Computed values

1. TaFeSi (Ama2): DFT-r2SCAN bulk modulus B 233 GPa
2. monoclinic bismuth selenite (P2₁/c, #14): r2SCAN+rVV10 bulk modulus B 38 GPa
3. triclinic C₆H₄BaN₂O₅ (P1̄, #2): r2SCAN+rVV10 bulk modulus B 27 GPa
4. tetragonal Ti₄FeS₄ (I4/m, #87): DFT-PBEsol bulk modulus B 117 GPa
5. Eu2Mo2O7 (R-3m): r2SCAN+U bulk modulus B 180 GPa
6. hexagonal Si₂O₃F₂ (P6mm, #183): DFT-r2SCAN bulk modulus B 45 GPa
7. tetragonal BaMgPb (P4/nmm, #129): DFT-r2SCAN bulk modulus B 31 GPa
8. Mn3TeO6 (R-3): r2SCAN+U bulk modulus B 130 GPa
9. orthorhombic Ba₆SrMg₅ (Immm, #71): DFT-r2SCAN bulk modulus B 15 GPa
10. tetragonal CaLaNiO₄ (I4mm, #107): r2SCAN+U bulk modulus B 155 GPa
11. cubic Ba₂SrFeO₆ (Fm3̄m, #225): r2SCAN+U bulk modulus B 110 GPa
12. titanite-type CaSi₂O₅: DFT-HSE06 bulk modulus B 179 GPa [measured: bulk modulus 178.2 GPa (titanite structure, A2/a, isothermal, high-pressure phase, K' fixed at 4, high-pressure X-ray diffraction)]
13. Ca2MgCu4Ga3 (P-4m2): DFT-r2SCAN bulk modulus B 71 GPa
14. cubic thorium dodecaboride (Fm3̄m, #225): DFT-r2SCAN bulk modulus B 234 GPa
15. Sc3Ir2 (I4/mmm): DFT-r2SCAN bulk modulus B 100 GPa
16. rhombohedral Y₄TeS₂ (R3̄m, #166): r2SCAN+rVV10 bulk modulus B 74 GPa